MgAu7Al2 (space group I4/mmm)
functional: DFT-r2SCAN
convex hull distance ΔE$_{hull}$: 8 meV atom⁻¹
cohesive energy E$_c$: 3.64 eV per atom
N(E$_F$): 0.28 per eV per atom
Sommerfeld constant without mass enhancement: 6.6 mJ/(mol K²)
calculated density: 13.48 g/cm³
ΔH$_f$ (incl. SOC): -0.360 eV per atom

monoclinic Ba$_6$BiSe$_2$Br$_3$ (space group C2/m, monoclinic)
functional: r2SCAN+rVV10
convex hull distance ΔE$_{hull}$: 19 meV atom⁻¹
cohesive energy E$_c$: 4.16 eV per atom
N(E$_F$): 0.37 per eV per atom
Sommerfeld constant without mass enhancement: 10.4 mJ/(mol K²)
calculated density: 5.26 g/cm³
ΔH$_f$ (incl. SOC): -2.006 eV per atom

ThCr2Si2-type SrPd2Sb2 (space group I4/mmm)
functional: DFT-r2SCAN
convex hull distance ΔE$_{hull}$: 12 meV atom⁻¹
cohesive energy E$_c$: 3.83 eV per atom
N(E$_F$): 0.36 per eV per atom
Sommerfeld constant without mass enhancement: 4.20 mJ/(mol K²)
calculated density: 7.59 g/cm³
ΔH$_f$ (incl. SOC): -0.810 eV per atom
experiment: SrPd2Sb2 (CaBe2Ge2 type, P4/nmm): Sommerfeld coefficient = 13.1 mJ/(mol K²) (polycrystal, 1.4 K superconducting phase (LSP), specific heat)

Y3IrI3 (space group P21/m)
functional: r2SCAN+rVV10
convex hull distance ΔE$_{hull}$: 0.0 meV atom⁻¹
cohesive energy E$_c$: 4.88 eV per atom
N(E$_F$): 0.40 per eV per atom
Sommerfeld constant without mass enhancement: 6.58 mJ/(mol K²)
calculated density: 6.26 g/cm³
ΔH$_f$ (incl. SOC): -1.302 eV per atom

tetragonal Y$_2$Pd$_9$Zn (space group P4/mmm, tetragonal)
functional: DFT-r2SCAN
convex hull distance ΔE$_{hull}$: 27 meV atom⁻¹
cohesive energy E$_c$: 4.57 eV per atom
N(E$_F$): 0.76 per eV per atom
Sommerfeld constant without mass enhancement: 21.6 mJ/(mol K²)
calculated density: 10.18 g/cm³

rhombohedral Y$_4$MgRuZn$_2$ (space group R$\bar{3}$m, rhombohedral)
functional: DFT-r2SCAN
convex hull distance ΔE$_{hull}$: 22 meV atom⁻¹
cohesive energy E$_c$: 3.75 eV per atom
N(E$_F$): 0.58 per eV per atom
Sommerfeld constant without mass enhancement: 10.96 mJ/(mol K²)
calculated density: 5.57 g/cm³

hexagonal Lu$_5$Ge$_3$C (space group P6$_3$/mcm, hexagonal)
functional: DFT-r2SCAN
convex hull distance ΔE$_{hull}$: 6 meV atom⁻¹
cohesive energy E$_c$: 5.38 eV per atom
N(E$_F$): 0.62 per eV per atom
Sommerfeld constant without mass enhancement: 13.23 mJ/(mol K²)
calculated density: 9.95 g/cm³

tetragonal CaPd$_2$Al$_2$ (space group P4/nmm, tetragonal)
functional: DFT-r2SCAN
convex hull distance ΔE$_{hull}$: 29 meV atom⁻¹
cohesive energy E$_c$: 4.30 eV per atom
N(E$_F$): 0.48 per eV per atom
Sommerfeld constant without mass enhancement: 5.60 mJ/(mol K²)
calculated density: 5.40 g/cm³

Rb3PaNp2S6 (space group C2/m)
functional: r2SCAN+rVV10
convex hull distance ΔE$_{hull}$: 18 meV atom⁻¹
cohesive energy E$_c$: 4.99 eV per atom
N(E$_F$): 0.45 per eV per atom
Sommerfeld constant without mass enhancement: 12.7 mJ/(mol K²)
calculated density: 5.69 g/cm³
ΔH$_f$ (incl. SOC): -1.796 eV per atom

Ba2BiTeO6 (space group Fm-3m)
functional: DFT-r2SCAN
convex hull distance ΔE$_{hull}$: 109 meV atom⁻¹
cohesive energy E$_c$: 4.56 eV per atom
N(E$_F$): 0.17 per eV per atom
Sommerfeld constant without mass enhancement: 4.0 mJ/(mol K²)
calculated density: 7.19 g/cm³
ΔH$_f$ (incl. SOC): -1.942 eV per atom

tetragonal Zr$_2$V$_2$Rh (space group I4/mmm, tetragonal)
functional: DFT-r2SCAN
convex hull distance ΔE$_{hull}$: 53 meV atom⁻¹
cohesive energy E$_c$: 5.56 eV per atom
N(E$_F$): 0.76 per eV per atom
Sommerfeld constant without mass enhancement: 8.95 mJ/(mol K²)
calculated density: 7.44 g/cm³

tetragonal CaZrCu$_2$ (space group P4/mmm, tetragonal)
functional: DFT-r2SCAN
convex hull distance ΔE$_{hull}$: 77 meV atom⁻¹
cohesive energy E$_c$: 3.96 eV per atom
N(E$_F$): 0.68 per eV per atom
Sommerfeld constant without mass enhancement: 6.44 mJ/(mol K²)
calculated density: 5.48 g/cm³

tetragonal ScHfCoZn (space group P4mm, tetragonal)
functional: DFT-r2SCAN
convex hull distance ΔE$_{hull}$: 60 meV atom⁻¹
cohesive energy E$_c$: 4.50 eV per atom
N(E$_F$): 0.53 per eV per atom
Sommerfeld constant without mass enhancement: 4.96 mJ/(mol K²)
calculated density: 8.49 g/cm³
ΔH$_f$ (incl. SOC): -0.353 eV per atom

KNb4O5F (space group P4/mmm)
functional: DFT-r2SCAN
convex hull distance ΔE$_{hull}$: 0.0 meV atom⁻¹
cohesive energy E$_c$: 6.33 eV per atom
N(E$_F$): 0.18 per eV per atom
Sommerfeld constant without mass enhancement: 4.7 mJ/(mol K²)
calculated density: 5.83 g/cm³

monoclinic Ta$_2$PtSe$_4$S$_2$ (space group C2/m, monoclinic)
functional: r2SCAN+rVV10
convex hull distance ΔE$_{hull}$: 26 meV atom⁻¹
cohesive energy E$_c$: 5.26 eV per atom
N(E$_F$): 0.13 per eV per atom
Sommerfeld constant without mass enhancement: 2.79 mJ/(mol K²)
calculated density: 8.04 g/cm³
ΔH$_f$ (incl. SOC): -0.834 eV per atom

triclinic LaNiC (space group P$\bar{1}$, triclinic)
functional: DFT-r2SCAN
convex hull distance ΔE$_{hull}$: 52 meV atom⁻¹
cohesive energy E$_c$: 5.66 eV per atom
N(E$_F$): 0.56 per eV per atom
Sommerfeld constant without mass enhancement: 3.93 mJ/(mol K²)
calculated density: 6.58 g/cm³

monoclinic CeSbOS$_2$ (space group P2$_1$/m, monoclinic)
functional: r2SCAN+rVV10
convex hull distance ΔE$_{hull}$: 0.0 meV atom⁻¹
cohesive energy E$_c$: 5.15 eV per atom
N(E$_F$): 0.66 per eV per atom
Sommerfeld constant without mass enhancement: 7.85 mJ/(mol K²)
calculated density: 5.54 g/cm³
ΔH$_f$ (incl. SOC): -1.915 eV per atom

monoclinic Y$_2$ScZrSb$_4$ (space group P2/m, monoclinic)
functional: r2SCAN+rVV10
convex hull distance ΔE$_{hull}$: 28 meV atom⁻¹
cohesive energy E$_c$: 4.92 eV per atom
N(E$_F$): 0.29 per eV per atom
Sommerfeld constant without mass enhancement: 5.52 mJ/(mol K²)
calculated density: 6.15 g/cm³
ΔH$_f$ (incl. SOC): -1.168 eV per atom

Hf3ZrGe2 (space group Fmm2)
functional: DFT-r2SCAN
convex hull distance ΔE$_{hull}$: 3 meV atom⁻¹
cohesive energy E$_c$: 6.16 eV per atom
N(E$_F$): 0.42 per eV per atom
Sommerfeld constant without mass enhancement: 5.88 mJ/(mol K²)
calculated density: 11.01 g/cm³
ΔH$_f$ (incl. SOC): -0.738 eV per atom

orthorhombic TaMo$_2$B$_4$ (space group Immm, orthorhombic)
functional: DFT-r2SCAN
convex hull distance ΔE$_{hull}$: 17 meV atom⁻¹
cohesive energy E$_c$: 6.89 eV per atom
N(E$_F$): 0.33 per eV per atom
Sommerfeld constant without mass enhancement: 5.53 mJ/(mol K²)
calculated density: 10.08 g/cm³
ΔH$_f$ (incl. SOC): -0.599 eV per atom

tetragonal ordered BaMg$_{0.8}$Zn$_{0.2}$ (space group P4/mmm, tetragonal)
functional: DFT-r2SCAN
convex hull distance ΔE$_{hull}$: 33 meV atom⁻¹
cohesive energy E$_c$: 1.92 eV per atom
N(E$_F$): 0.76 per eV per atom
Sommerfeld constant without mass enhancement: 3.58 mJ/(mol K²)
calculated density: 3.51 g/cm³

orthorhombic Sr$_4$Ru$_3$O$_{12}$ (space group Pmn2$_1$, orthorhombic)
functional: DFT-r2SCAN
convex hull distance ΔE$_{hull}$: 12 meV atom⁻¹
cohesive energy E$_c$: 5.22 eV per atom
N(E$_F$): 0.28 per eV per atom
Sommerfeld constant without mass enhancement: 12.5 mJ/(mol K²)
calculated density: 5.79 g/cm³

monoclinic AgAu$_7$Ga$_3$ (space group C2/m, monoclinic)
functional: DFT-r2SCAN
convex hull distance ΔE$_{hull}$: 90 meV atom⁻¹
cohesive energy E$_c$: 3.27 eV per atom
N(E$_F$): 0.30 per eV per atom
Sommerfeld constant without mass enhancement: 7.8 mJ/(mol K²)
calculated density: 13.78 g/cm³
ΔH$_f$ (incl. SOC): -0.060 eV per atom

tetragonal Pd$_5$GaTe (space group P4/mmm, tetragonal)
functional: DFT-r2SCAN
convex hull distance ΔE$_{hull}$: 21 meV atom⁻¹
cohesive energy E$_c$: 4.08 eV per atom
N(E$_F$): 0.47 per eV per atom
Sommerfeld constant without mass enhancement: 7.77 mJ/(mol K²)
calculated density: 10.32 g/cm³
ΔH$_f$ (incl. SOC): -0.409 eV per atom